We ran DFT-r2SCAN on In₃O₃N in #166 (at 600 K) and found that its frequency below which heat is carried in 100 nm grains (50%) is 70 cm-1 and its frequency below which heat is carried in 100 nm grains (90%) is 172 cm-1.